Simulation summary

We ran r²SCAN+D3(BJ)-ATM on Mg2ZnCdHf2O8 (Imm2) and found that its cell volume is 340.2 Å³ and its number of atoms in the cell is 28.

We ran r²SCAN+D3(BJ)-ATM on ScInNb₂S₈ (P2, no. 3) and found that its cell volume is 255.2 Å³, its number of atoms in the cell is 12 and its volume per atom is 21.26 Å³.

When MgCdZnO₃ (P6₃mc, no. 186) is calculated with PET-OMAD-S (machine-learned potential), the cell volume is 158.4 Å³ and the number of formula units Z is 2.

When CaAgCu2Cl6 (P-1) is calculated with r²SCAN+U, the cell volume (20 atoms) is 477.4 Å³ and the volume per atom is 23.87 Å³.

When Ag8Au4Ge (Pm) is calculated with r²SCAN, the cell volume is 229.4 Å³ and the number of atoms in the cell is 13.

When Ba₇SrW₁₆O₄₈(TeO₃)₈ (Cm, no. 8) is calculated with r²SCAN, the cell volume is 3089 Å³ and the number of atoms in the cell is 208.

When ScPdAg (Cmcm, no. 63) is calculated with r²SCAN, the cell volume is 209.8 Å³, the number of atoms in the cell is 12 and the volume per atom is 17.48 Å³.

When YbLu₂F₈ (Cm, no. 8) is calculated with HSE06, the cell volume is 281.8 Å³ and the number of formula units Z is 2.